Calculated properties

InGaCrAlO6 (space group R3, no. 146); SevenNet-l3i5 (machine-learned potential); volume of the unit cell (hexagonal axes, 30 atoms) 313.3 Å³; volume per atom 10.44 Å³
D022 HfAl3; MACE-MPA-0 (machine-learned potential); unit cell volume 135.0 Å³; number of formula units Z 2; volume per atom 16.88 Å³
Ti3Al (space group P63/mmc); r2SCAN meta-GGA; cell volume 132.5 Å³; number of atoms in the cell 8
tantalum tungsten nitride Ta2W3N5 (space group P-6m2, no. 187); optPBE-vdW; cell volume V (10 atoms) 107.0 Å³
CaMg intermetallic (space group Pm-3m, no. 221); r2SCAN meta-GGA; unit-cell volume (Z = 1) 62.66 Å³; volume per atom 31.33 Å³
strontium calcium indium oxide Sr2CaInO (space group P4/mmm, no. 123); DFT (PBEsol); cell volume V (5 atoms) 128.5 Å³
K3Cd2Cl7 (space group I4/mmm); HSE06 hybrid DFT; conventional cell volume 709.0 Å³; number of formula units Z 2; volume per atom 29.54 Å³
Hg6Sb4O5Br8 (space group C2/c, no. 15); r2SCAN meta-GGA; unit-cell volume 2812 Å³; number of atoms in the cell 92
Ir8Te5S7 (space group P1, no. 1); PET-OMAD-S+D3(BJ) (machine-learned potential); cell volume V 360.9 Å³; number of formula units Z 1; volume per atom 18.04 Å³
Sn4Ge2S3Te3 (space group P2/m, no. 10); vdW-DF3-opt2; volume of the conventional unit cell (Z = 1) 324.2 Å³; volume per atom 27.02 Å³
Ga6AlN2As5 (space group Cm, no. 8); DFT (PBEsol); cell volume V (28 atoms) 526.9 Å³
MnFe2Sn intermetallic (space group Fm-3m, no. 225); DFT (PBEsol) (remark: not the ground state); unit cell volume (16 atoms) 202.3 Å³
Pt4Cu7 intermetallic (space group P1, no. 1); r2SCAN meta-GGA; conventional cell volume (Z = 1) 143.4 Å³
yttrium gallium nitride Y4GaN3 (space group P63/mmc, no. 194); r2SCAN meta-GGA; unit cell volume (16 atoms) 275.0 Å³
palladium sulfide Pd3S (space group Cmcm, no. 63); DFT (PBEsol); unit cell volume 242.5 Å³; number of formula units Z 4
Ta2Nb2As4SbP3 (space group Cm, no. 8); DFT (PBEsol); unit cell volume (24 atoms) 420.3 Å³
ordered Hg0.8Zn0.2Te (space group R3m, no. 160); Stillinger-Weber (force field); conventional cell volume (hexagonal axes, 30 atoms) 975.2 Å³
potassium actinium ruthenium oxide K2AcRu2O7 (space group I4/mmm, no. 139); r2SCAN meta-GGA; volume of the conventional unit cell 335.3 Å³; number of formula units Z 2
MgLu2Zn intermetallic (space group Fm-3m, no. 225); WC; cell volume 349.2 Å³; number of formula units Z 4
cubic BiAlO3; DFT (PBEsol); volume of the conventional unit cell (Z = 1) 53.20 Å³; volume per atom 10.64 Å³
HfFeCo4 (space group F-43m); r2SCAN meta-GGA; unit-cell volume 302.0 Å³; number of formula units Z 4
chromium oxide Cr3O4 (space group Immm, no. 71); r2SCAN+U; cell volume V 145.3 Å³; number of formula units Z 2
rubidium iron arsenide RbFe2As2 (space group I4/mmm, no. 139); DFT (PBEsol); cell volume V 197.4 Å³; number of formula units Z 2
HfO2 (space group Pca21); PET-OMAD-S+D3(BJ) (machine-learned potential); cell volume (Z = 4) 129.0 Å³
AgZnBi intermetallic (space group C2/m, no. 12); r2SCAN meta-GGA; volume of the unit cell 273.1 Å³; number of atoms in the cell 12; volume per atom 22.75 Å³
RhPtZn2 (space group Fm-3m); r2SCAN meta-GGA; conventional cell volume 218.1 Å³; number of atoms in the cell 16
In2Ga3P3Sb2 (space group R3m, no. 160); DFT (PBEsol); cell volume (hexagonal axes) 764.8 Å³; number of formula units Z 3
Rh6Zn5Al intermetallic (space group Cmmm, no. 65); r2SCAN meta-GGA; cell volume V 318.2 Å³; number of atoms in the cell 24
thallium zinc fluoride TlZnF3 (space group Pm-3m, no. 221); PET-MAD-S 1.6 (machine-learned potential); volume of the conventional unit cell 69.78 Å³; number of formula units Z 1; volume per atom 13.96 Å³
Cu2Au2SnPbO4 (space group C2); HISS+SOC; unit cell volume (Z = 2) 321.8 Å³; volume per atom 16.09 Å³
CuNiSn4 intermetallic (space group R-3m, no. 166); HSE06 hybrid DFT; conventional cell volume (hexagonal axes, Z = 3) 380.3 Å³
rock-salt ZrN (space group Fm-3m, no. 225); DFT (PBEsol); conventional cell volume (8 atoms) 94.30 Å³